DFT results

[SevenNet-0 (machine-learned potential)] K2NaAgF6 in Fm-3m, no. 225: unit-cell volume (40 atoms) = 652.0 Å³
[DFT-r2SCAN] gamma-Bi2Sn2O7: unit-cell volume = 1200 Å³, number of formula units Z = 8
[DFT-HSE06] Pb3Hg2S3Te2 in R3m, no. 160: unit-cell volume (hexagonal axes) = 811.8 Å³, number of formula units Z = 3
[r2SCAN+U+rVV10] TlBiCoCl6 in P312: unit-cell volume (9 atoms) = 266.7 Å³
[DFT-PBEsol] TlMnF4 in P-43m: unit-cell volume (Z = 1) = 126.9 Å³
[DFT-r2SCAN] Li2S in P-3m1, no. 164: unit-cell volume (6 atoms) = 85.20 Å³
[DFT (LDA)] ZrVSiN in R3m, no. 160: unit-cell volume (hexagonal axes, 12 atoms) = 154.8 Å³
[rigid-ion Morse (force field)] karrooite (MgTi2O5) in Cmcm: unit-cell volume (Z = 4) = 372.9 Å³
[r2SCAN+D3(BJ)] SiS2 in P6322: unit-cell volume = 332.6 Å³, number of atoms in the cell = 12
[DFT (LDA)] W2CSi in Imm2, no. 44: unit-cell volume (Z = 2) = 98.56 Å³, volume per atom = 12.32 Å³
[DFT-r2SCAN] Ti4NbIn3 in I4/mmm, no. 139: unit-cell volume (16 atoms) = 295.0 Å³
[DFT-r2SCAN] Ta4N5 in I4/m, no. 87: unit-cell volume (Z = 2) = 201.1 Å³, volume per atom = 11.17 Å³